DFT results

r2SCAN predicts that Pu₃Al (Pm-3m) has a V/N of 25.1 Å3/atom.
PBEsol predicts that Pb₂ZnS₂Se (Cmc2₁) (biaxially strained by -1.5% in the (001) plane, cell otherwise fixed) has a calculated smallest valence-to-conduction band gap at the same k-point of 1.136 eV.